First-principles data

## CoHfZr (space group Fmmm, orthorhombic)
r²SCAN results
total spin moment: 0.00 μB/formula unit

## Ag8V (space group I4/mmm, tetragonal)
PBEsol results
remark: another spin order may be lower
net moment: 3.36 μB/formula unit

## MgNi3O4 (space group R-3m, rhombohedral)
PBE results
magnetic moment: 0.00 μB per formula unit

## CaNb4O8 (space group Cm)
r²SCAN results
total spin moment: 0.00 μB per formula unit

## GaLuPd (space group P-62m, hexagonal)
PBE results
magnetic moment per formula unit: 0.00 μB

## Ga4Li2NaSbTe6 (space group P1, triclinic)
r²SCAN results
magnetic moment: 0.00 μB per formula unit

## delafossite AgCrO2 (space group R-3m, rhombohedral)
r2SCAN+U results
net moment: 0.00 μB/formula unit

## AsBCa3O3 (space group P63/mmc, hexagonal)
r2SCAN+rVV10 results
total spin moment: 0.00 μB per formula unit